Q: What does r2SCAN give for Ir2 Ti2 Y1 (space group I4/mmm)?
A: The unit cell volume (10 atoms) is 191.8 Å³ and the volume per atom is 19.18 Å³.

Task: estimate the r2SCAN result for Bi1 I6 Y1 (space group R3).
Answer: unit cell volume (hexagonal axes, 24 atoms) 1106 Å³

Task: estimate the r2SCAN result for Ge1 P2 Zr6 (space group P-62m).
Answer: unit cell volume (Z = 1) 173.3 Å³

Task: estimate the PET-OMat-S (machine-learned potential) result for Ga1 N8 Sc5 Y2 (space group C222).
Answer: unit cell volume (32 atoms) 391.7 Å³

Q: What does r2SCAN give for Ca7 O32 Ra1 Zr12 (space group Cm)?
A: The unit cell volume is 1524 Å³ and the number of atoms in the cell is 104.

Q: What does MS2 give for TaAl8 (space group I4/mmm)?
A: The unit cell volume (18 atoms) is 291.6 Å³.

Q: What does GAM give for Hf1 P1 Zn1 Zr2 (space group Cmc21) (remark: doubtful: it relaxed to a cell whose proportions differ from the given one's by over 8%)?
A: The unit cell volume is 393.8 Å³ and the number of formula units Z is 4.

Task: estimate the r2SCAN result for Ag4 Ge1 S6 Si1 (space group Cm).
Answer: unit cell volume 520.5 Å³ and number of formula units Z 2

Q: What does MACE-MPA-0 (machine-learned potential) give for Co2NiSi6 (space group P-3m1)?
A: The unit cell volume is 117.7 Å³ and the number of formula units Z is 1.

Task: estimate the MACE-MPA-0+D3(BJ) (machine-learned potential) result for Bi1 Cl6 Cs1 Cu2 (space group R-3).
Answer: unit cell volume (hexagonal axes) 977.8 Å³ and number of atoms in the cell 30

Q: What does r2SCAN give for B1 Ba1 S4 Y1 (space group P21/m)?
A: The unit cell volume (14 atoms) is 310.9 Å³.

Q: What does r2SCAN give for Ge24 Ta11 Tc1 (space group C2)?
A: The unit cell volume is 1164 Å³, the number of formula units Z is 2 and the volume per atom is 16.17 Å³.

Q: What does r2SCAN give for BeWN2 (space group R3m)?
A: The unit cell volume (hexagonal axes) is 106.4 Å³ and the number of formula units Z is 3.

Q: What does GFN1-xTB (tight binding) give for InGaAl8As10 (space group Cm)?
A: The unit cell volume is 890.1 Å³, the number of formula units Z is 2 and the volume per atom is 22.25 Å³.

Q: What does PBEsol give for Ca2La2IrRu3Sn4 (space group Fmm2)?
A: The unit cell volume (48 atoms) is 1136 Å³ and the volume per atom is 23.66 Å³.

Task: estimate the PW91 result for Ag3 Mg1 (space group I4/mmm).
Answer: unit cell volume (Z = 2) 142.9 Å³

Q: What does PBEsol give for Pb2 S1 Te1 (space group R-3m)?
A: The unit cell volume (hexagonal axes) is 349.9 Å³, the number of formula units Z is 3 and the volume per atom is 29.16 Å³.

Task: estimate the r2SCAN result for Al5 Au2 Mg3 (space group C2/m).
Answer: unit cell volume 2901 Å³ and number of atoms in the cell 160

Task: estimate the r2SCAN result for Cu1 Ga1 S1 Te1 (space group I212121).
Answer: unit cell volume (Z = 4) 363.8 Å³

Q: What does LAK give for P4 Si1 Sr4 (space group P-43n)?
A: The unit cell volume is 1957 Å³ and the number of atoms in the cell is 72.

Task: estimate the r2SCAN result for SrCa6Ni2 (space group Immm).
Answer: unit cell volume 1209 Å³ and number of atoms in the cell 36

Task: estimate the PET-OMat-S (machine-learned potential) result for Ta7Co (space group Im-3m).
Answer: unit cell volume (16 atoms) 276.7 Å³

Q: What does PET-OMat-S (machine-learned potential) give for As3 Ni4 Si1 (space group P-6m2)?
A: The unit cell volume is 111.7 Å³ and the number of formula units Z is 1.

Task: estimate the r²SCAN+U result for Ba1 Co1 O5 Te1 (space group C2/c).
Answer: unit cell volume 463.4 Å³ and number of formula units Z 4